First-principles data

According to r2SCAN, MgHgP<sub>2</sub>O<sub>7</sub> (space group P-1) has an average net Bader charge per Mg atom of 1.79 e, an average net Bader charge per Hg atom of 1.24 e, an average net Bader charge per P atom of 3.89 e and an average net Bader charge per O atom of -1.54 e.
At the r2SCAN level, Hf<sub>4</sub>SnSiC<sub>2</sub> (space group P-6m2) shows an average net Bader charge per Hf atom of 1.68 e, an average net Bader charge per Sn atom of -0.98 e, an average net Bader charge per Si atom of -1.25 e and an average net Bader charge per C atom of -2.24 e.
According to r2SCAN, YBCO6.5 (space group Pmmm) has an average net Bader charge per Ba atom of 1.54 e, an average net Bader charge per Y atom of 2.24 e, an average net Bader charge per Cu atom of 0.98 e and an average net Bader charge per O atom of -1.27 e.
At the r2SCAN level, Ti<sub>8</sub>Nb (space group I4/mmm) shows an average net Bader charge per Nb atom of -1.69 e.
According to r2SCAN, Zn<sub>2</sub>Ga<sub>6</sub>Sn (space group C2/m) has an average net Bader charge per Zn atom of 0.08 e, an average net Bader charge per Ga atom of -0.06 e and an average net Bader charge per Sn atom of 0.19 e.
At the r2SCAN level, SrMgPd (space group P4/nmm) shows an average net Bader charge per Sr atom of 1.26 e, an average net Bader charge per Mg atom of 1.38 e and an average net Bader charge per Pd atom of -2.64 e.
According to r2SCAN, V4Cr2Al3C3 (space group C2/c) has an average net Bader charge per V atom of 1.06 e, an average net Bader charge per Cr atom of 0.56 e, an average net Bader charge per Al atom of -0.11 e and an average net Bader charge per C atom of -1.69 e.
At the r2SCAN level, Ca3AgSn12 (space group P4/mmm) shows an average net Bader charge per Ca atom of 1.33 e, an average net Bader charge per Ag atom of -0.01 e and an average net Bader charge per Sn atom of -0.33 e.
At the r2SCAN level, rocksalt lithium bromide shows an average net Bader charge per Li atom of 0.91 e and an average net Bader charge per Br atom of -0.91 e.
At the r2SCAN+rVV10 level, Cs<sub>3</sub>Pa<sub>2</sub>Se<sub>5</sub>F<sub>2</sub> (space group I4/mmm) shows an average net Bader charge per Cs atom of 0.83 e, an average net Bader charge per Pa atom of 2.31 e, an average net Bader charge per Se atom of -1.11 e and an average net Bader charge per F atom of -0.78 e.
According to r2SCAN, Pt<sub>3</sub>Ge<sub>2</sub> (space group Pnma) has an average net Bader charge per Pt atom of -0.47 e and an average net Bader charge per Ge atom of 0.71 e.
At the r2SCAN level, LaPtInGa2 (space group P4/nmm) shows an average net Bader charge per La atom of 1.59 e, an average net Bader charge per Pt atom of -1.53 e, an average net Bader charge per In atom of -0.18 e and an average net Bader charge per Ga atom of 0.06 e.
According to r2SCAN+U, Cu<sub>2</sub>O(SeO<sub>4</sub>) (space group C2/m) has an average net Bader charge per Cu atom of 1.28 e, an average net Bader charge per Se atom of 2.97 e and an average net Bader charge per O atom of -1.11 e.
At the r2SCAN+U+rVV10 level, PbMoBr<sub>6</sub> (space group C2/m) shows an average net Bader charge per Pb atom of 1.24 e, an average net Bader charge per Mo atom of 1.56 e and an average net Bader charge per Br atom of -0.47 e.
At the r2SCAN level, Y<sub>6</sub>ScIn<sub>2</sub> (space group C2/m) shows an average net Bader charge per Y atom of 0.54 e, an average net Bader charge per Sc atom of 0.79 e and an average net Bader charge per In atom of -2.01 e.
According to r2SCAN+U, TlFe3F9 (space group Amm2) has an average net Bader charge per Tl atom of 0.90 e, an average net Bader charge per Fe atom of 1.99 e and an average net Bader charge per F atom of -0.76 e.